Compound & Symmetry & Case & Theory & Result \\
\hline
orthorhombic MgAg$_3$Zn$_4$ & Immm & - & DFT-r2SCAN & states at the Fermi level 0.25 per eV per atom \\
tetragonal Gd$_3$S$_2$F$_4$ & I4/mmm & +1.5% uniaxial strain along [001] & DFT-r2SCAN & net moment 2.29 μB per atom \\
V7Ga3 & C2/m & - & DFT-r2SCAN & plasma frequency 1.53 eV; rms Fermi velocity 1.51 ×10⁵ m/s; resistivity times mean free path 33.5 ×10⁻¹⁶ Ω m²; lowest plasma frequency 1.06 eV; highest plasma frequency 1.77 eV; resistivity times mean free path along best axis 25.0 ×10⁻¹⁶ Ω m² \\
monoclinic B$_{18}$H$_{16}$S$_2$ & P2$_1$/c & - & r²SCAN+rVV10 & nearest neighbours (B–H) 1.18 Å; nearest neighbours (B–B) 1.68 Å; nearest neighbours (B–S) 1.92 Å \\
orthorhombic InAsS$_3$ & Pnma & $\mathrm{N_{S}}$ center, site 4c at 0.32 0.25 0.2, in the growth that favours it most & r²SCAN+rVV10 with HSE06 band edges & formation energy with Fermi level in mid gap 2.75 eV \\
monoclinic SrCa$_4$Pt$_2$ & P2$_1$/m & - & DFT-r2SCAN & resistivity times mean free path along worst axis 45.1 ×10⁻¹⁶ Ω m² \\
trigonal Ti$_3$S$_2$Se$_4$ & P3m1 & - & rVV10 & lowest optical phonon at the zone centre (negative if imaginary) 24.89 cm⁻¹ \\
PdTi3S6 & R-3 & - & DFT-r2SCAN & volume 18.1 Å³ per atom \\